DFT results

DFT-r2SCAN predicts that Nb6FeRu [I4/mmm] has a magnetic moment per formula unit of 0.00 μB.

DFT-r2SCAN predicts that senarmontite (antimony sesquioxide) has a magnetic moment per formula unit of 0.00 μB.

r²SCAN+U+rVV10 predicts that zinc-blende CoO [F-43m] has a magnetic moment per formula unit of 0.00 μB.

HSEsol predicts that Sr2OsGaO6 [Fm-3m] (remark: not the ground state) has a magnetic moment per formula unit of 3.0 μB.

DFT-r2SCAN gives GaMo4Se4S4 [F-43m] a magnetic moment per formula unit of 1.00 μB.

BEEF-vdW predicts that PdF2-type nickelous fluoride [Pa-3] (remark: other calculations of this phase find no net moment) has a magnetic moment per formula unit of 2.00 μB.

DFT-r2SCAN gives Pt3InSn5 [C2/m] a magnetic moment per formula unit of 0.00 μB.

r²SCAN+U predicts that K2NaPuF8 [I4/mmm] has a magnetic moment per formula unit of 3.0 μB.

r²SCAN0 predicts that lithium copper vanadate (LiCuVO4) [Imma] has a magnetic moment per formula unit of 1.00 μB.

DFT-r2SCAN predicts that Li2GdSiO3N [Cm] (remark: the magnetic order is undecided) has a magnetic moment per formula unit of 0.00 μB.

r²SCAN+U gives Ba2CoWO6 [Fm-3m] a magnetic moment per formula unit of 0.00 μB.

DFT-PBEsol predicts that La4Ga3FeO12 [P-1] (remark: other calculations of this phase find no net moment) has a magnetic moment per formula unit of 5.0 μB.

DFT-r2SCAN gives TlAgS [Pnma] a magnetic moment per formula unit of 0.00 μB.

DFT-r2SCAN predicts that LaAg2Al3 [P6/mmm] has a magnetic moment per formula unit of 0.00 μB.

DFT-r2SCAN gives HfS [P63/mmc] a magnetic moment per formula unit of 0.00 μB.

DFT-r2SCAN predicts that Zr2VNi4Si4 [Imm2] (remark: another spin order may be lower) has a magnetic moment per formula unit of 1.15 μB.

DFT-r2SCAN predicts that ErNb4C5 [R-3m] (remark: 4f moments left out) has a magnetic moment per formula unit of 0.00 μB.

DFT-PBE predicts that Bi2RuAlO6 [Pmm2] (remark: another spin order may be lower) has a magnetic moment per formula unit of 1.09 μB.

DFT-r2SCAN gives Rb4LiZn3F12 [Im-3m] a magnetic moment per formula unit of 1.0 μB.

DFT-r2SCAN predicts that W2O3(PO4)2 [P21/m] has a magnetic moment per formula unit of 0.00 μB.

DFT-r2SCAN predicts that Ce3Pt3InSn2 [Amm2] has a magnetic moment per formula unit of 0.00 μB.

r²SCAN+rVV10 predicts that AlPSe2S2 [P222] has a magnetic moment per formula unit of 0.00 μB.

DFT-r2SCAN gives Y2ThSiON4 [Cmc21] a magnetic moment per formula unit of 0.00 μB.

DFT-r2SCAN gives VAlO3 [R-3] (remark: other calculations of this phase find no net moment) a magnetic moment per formula unit of 2.0 μB.